First-principles data

compound & symmetry & system & theory & remark & acceptor ionization energy [eV] & deepest defect level measured from the nearest band edge [eV] \\
\hline
AgCuHgSnTe$_4$ & I$\bar{4}$ & As at an interstitial site & a hydrogen-like model (on r2SCAN's band mass) & a hydrogen-like estimate & 0.05 & 0.05 \\
HoSeBr & Pmmn & interstitial P & r2SCAN+rVV10, against HSE06's band edges & 4f levels left out & 1.59 & 1.58 \\
Sr$_2$Al$_6$O$_{11}$ & Pnnm & Cl at an interstitial site & r2SCAN, against HSE06's band edges & - & 2.03 & 2.03 \\
chalcopyrite magnesium germanium arsenide & - & Al substitutional on Ge & a hydrogen-like model (on r2SCAN's band mass) & a hydrogen-like estimate & 0.03 & 0.03 \\
CuHgBe$_2$InTe$_5$ & C222$_1$ & vacant Cu site & a hydrogen-like model (on r2SCAN's band mass) & a hydrogen-like estimate & 0.03 & 0.03 \\